compound & space group & case & theory & remark & result \\
\hline
NiPd4 & R-3m, no. 166 & - & DFT-r2SCAN & - & interband ε2 (3 eV) 11; interband ε2 (5 eV) 5.0 \\
amorphous aluminum-hafnium-oxygen (25 at.% Al, 12.5 at.% Hf and 62.5 at.% O) & - & Y_Hf, site-averaged & DFT-r2SCAN & the same calculation in HSE06 failed its lab check; a learned potential made the glass & transition level above valence band (0/-1) 0.29 eV \\